First-principles data

LAK predicts that TiPt2CoSi4 (#6) has a volume of the conventional unit cell of 118.0 Å³ and a number of formula units Z of 1.